First-principles data

Formula  Space group  Case  Theory  Result  measured
FeIr5Al4  P4/mmm  -  r²SCAN  ε1 at 633 nm 5.5; Im(ε) at 633 nm 17  -
monoclinic Cu2ZnTeO6  C2/c  -  r²SCAN+U  Vzz at the Cu nucleus -12.2 ×10²¹ V/m²; EFG asymmetry (Cu) 0.51; Cu quadrupolar coupling magnitude 65.1 MHz; highest pure quadrupole resonance frequency of copper 33.9 MHz; Vzz at the Zn nucleus 7.41 ×10²¹ V/m²; EFG asymmetry (Zn) 0.01  -
orthorhombic lanthanum germanide (LaGe)  Cmcm  -  r²SCAN  bulk modulus 65 GPa  -
β-Ga2O3  -  under uniaxial strain of -0.8% in the [100] direction  GGA-PBEsol  min. optical phonon freq. at Γ (imag. as negative) 105.6 cm^-1; average lattice thermal conductivity at room temperature 16.11 W m-1 K-1; average κL at room temperature (isotopically pure) 16.26 W m-1 K-1  unstrained Ga2O3 (β, C2/m): thermal conductivity 0.2 W/(cm K)
tetragonal La-In-Sn compound La5InSn2  I4/mcm  119Sn Mössbauer spectrum  r²SCAN  isomeric shift of Sn referred to CaSnO3 or SnO2 1.84 mm/s  -
orthorhombic zirconium nickel germanide (ZrNiGe)  Pnma  -  r²SCAN  plasma frequency ωp 1.19 eV; Fermi-surface rms average of vF 2.37 ×10⁵ m/s; figure of merit ρ0λ 92.2 ×10⁻¹⁶ Ω m²; minimum plasma frequency 0.94 eV; largest principal plasma frequency 1.35 eV; resistivity × MFP along the best axis 72.6 ×10⁻¹⁶ Ω m²  -
Mg2Rh5InB2  P4/mbm  -  r²SCAN  C_abs/V of a small sphere in water (400–700 nm) 18 μm²/μm³; C_abs/V of a small sphere in water (700–1350 nm) 7.1 μm²/μm³  -
monoclinic Ba-Ni-Au compound Ba4NiAu  C2/m  -  MACE-MPA-0 (machine-learned potential)  bulk modulus 11 GPa  -
monoclinic C10H22N4S2  P21/c  -  r²SCAN+rVV10  mean atomic volume 9.3 Å³ per atom  -
monoclinic La3B2C2O2  C2/m  -  HSE  calculated E_gap 0.00 eV  -
FeRu4Zn2Ge  P4/mmm  -  r²SCAN  number of 3d electrons per iron atom in filled states 6.5; occupied Fe 3d band center relative to the Fermi level -3.35 eV; number of 4d electrons per ruthenium atom in filled states 7.6; occupied Ru 4d band center relative to the Fermi level -2.30 eV; number of 3d electrons per zinc atom in filled states 9.9; occupied Zn 3d band center relative to the Fermi level -7.14 eV  -
Tl2AgCuSe4  I-4  -  r²SCAN+rVV10  Bader volume averaged over Tl sites 26.8 Å³; Bader volume averaged over Ag sites 23.6 Å³; Bader volume averaged over Cu sites 15.3 Å³; Bader volume averaged over Se sites 30.7 Å³  -
trigonal NbW3S3Se5  P3m1  -  LDA  average DOS within approximately ±0.4 eV of the Fermi level 0.234 states/eV per atom  -
hexagonal Gd-Pt-Sn compound GdPt2Sn  P63/mmc  -  r²SCAN  ε1 at 633 nm -2.0; Im(ε) at 633 nm 10  -
monoclinic strontium copper oxide (Sr4Cu2O7)  P21/c  -  r²SCAN  √⟨u²⟩ per Cartesian component for Sr at 0 K 0.039 angstrom; √⟨u²⟩ per Cartesian component for Cu at 0 K 0.036 angstrom; √⟨u²⟩ per Cartesian component for O at 0 K 0.059 angstrom  -
hexagonal WS2 (0001)/orthorhombic CuSbS2 (001) heterojunction  -  -  r²SCAN+rVV10 with HSE06 band edges  barrier height for holes going from the film to the substrate -0.166 eV; barrier height for electrons going from the substrate to the film -0.302 eV  -
Ba8Pt3Cu  R-3m  -  r²SCAN+rVV10  imaginary dielectric function ε2 (interband only) at 3 eV 3.1; imaginary dielectric function ε2 (interband only) at 5 eV 4.4  -
Sc4Zr2C3S3  C2/c  -  r²SCAN  Vzz at the Zr nucleus 1.27 ×10²¹ V/m²; EFG asymmetry (Zr) 0.21; Zr quadrupolar coupling magnitude 5.40 MHz; highest pure quadrupole resonance frequency of zirconium 1.61 MHz  -
RhPt2Mg3  P4/mmm  -  MACE-MPA-0 (machine-learned potential)  bulk modulus 115 GPa  -
monoclinic Na3Ga(HPO4)(PO4)(OH)  C2/m  electron transport  HSE06 + spin-orbit coupling  Seebeck coefficient S at room temperature and doping concentration 1e+18 cm⁻³ -402 uV/K; Seebeck coefficient S at room temperature and doping concentration 1e+19 cm⁻³ -212 uV/K; Seebeck coefficient S at room temperature and doping concentration 1e+20 cm⁻³ -68 uV/K  -
C40 VSi2  P6222  under uniaxial strain of -2.4% in the [11-20] direction  r²SCAN  min. optical phonon freq. at Γ (imag. as negative) 157.7 cm^-1  -
cubic scandium aluminum bromide (ScAlBr6)  Fm-3m  -  LDA  electron band mass 0.58 m_0  -
tetragonal Nb3Si (110) on cubic antiperovskite Sr3BiN (110), fit 2  -  -  r²SCAN+rVV10  shortest interatomic distance across the interface 1.90 angstrom; interface dipole Δ 2.94 eV  -
triclinic Zn2CdHg2Se2Te3  P1  P1 site ordering, fraction of unlike pairs = 54%  PET-OMAD-S (machine-learned potential)  heat of formation -0.34 eV atom⁻¹  -